1. Co (100) [Fm-3m]/Hf3Si2 (100) [P4/mbm] stack: r2SCAN+rVV10 separation work 4.10 J m⁻², shortest interatomic distance across the interface 2.37 Å, contact potential 0.509 eV
2. SrHfO3 (101) [Pnma]/SrTiO3 (100) [Pm-3m] stack, lattice match 3: r2SCAN+rVV10 separation work 3.04 J m⁻², shortest interatomic distance across the interface 1.95 Å, interface dipole potential -2.70 eV
3. MgO (100) [Fm-3m]/GeO2 (100) [P42/mnm] stack: r2SCAN+rVV10 separation work 0.840 J m⁻², shortest interatomic distance across the interface 1.97 Å, interface dipole potential -3.08 eV
4. NaCl (110) [Fm-3m]/Sr3V2O8 (0001) [R-3m] stack, lattice match 2: r2SCAN+rVV10 separation work 0.689 J m⁻², shortest interatomic distance across the interface 2.24 Å, interface dipole potential 2.16 eV
5. Pm-3m TbZn(110) on Fm-3m MgO(100): r2SCAN+rVV10 (remark: this method failed a lab check: work of separation) separation work 0.845 J m⁻²
6. SrSi6N8 (010) [Imm2]/SnO2 (100) [P42/mnm] stack, lattice match 2: r2SCAN+rVV10 separation work 2.71 J m⁻², shortest interatomic distance across the interface 1.59 Å, interface dipole potential -0.408 eV
7. TiAl (101) deposited on Ti-terminated Ti2AlN (0001): r2SCAN+rVV10 ideal work of separation (W_sep) 4.16 J m⁻², min(W_sep, 2γ_metal) 4.09 J m⁻², contact angle 0 deg, interface distance d_int 2.34 Å
8. two-layer BiTeI slab: r2SCAN+rVV10 interfacial work of separation 0.226 J m⁻², interlayer shear stiffness 10.7 GPa/nm, vertical distance between the layers' facing surface atoms 3.269 Å